With DFT-r2SCAN, we obtain for gamma-P₃N₅ (under an applied pressure of 4 GPa) (remark: without LO-TO splitting) a top zone-centre optical mode of 1204 cm-1.
With DFT-PBEsol, we obtain for BaTa₂As₂O₁₁ in R3̄m, No. 166 (remark: without LO-TO splitting) a top zone-centre optical mode of 1049 cm-1.
With DFT-PBEsol, we obtain for Ir₄Zn₃In₃ in P2/m, No. 10 (remark: without LO-TO splitting) a top zone-centre optical mode of 242 cm-1.
With GFN1-xTB (tight binding), we obtain for ordered Si₀.₅Sn₀.₅ in P6₃mc, No. 186 (-2% equibiaxial strain in (0001)) (remark: without LO-TO splitting) a top zone-centre optical mode of 371 cm-1.
With DFT (LDA), we obtain for ordered GeS₀.₄Se₀.₆ in R3̄m, No. 166 (remark: without LO-TO splitting) a top zone-centre optical mode of 248 cm-1.
With SevenNet-l3i5 (machine-learned potential), we obtain for Au3Hg2In3Te8 in P-4 (remark: without LO-TO splitting) a top zone-centre optical mode of 153 cm-1.
With r²SCAN+rVV10, we obtain for ordered Cd₀.₇₅Zn₀.₂₅Se in P4̄3m, No. 215 (remark: without LO-TO splitting) a top zone-centre optical mode of 197 cm-1.
Calculations on C₄H₃Cl₂NS in P2₁/c, No. 14 (under an applied pressure of 6 GPa) with HSE06+D3(BJ) (remark: without LO-TO splitting) yield a top zone-centre optical mode of 3321 cm-1.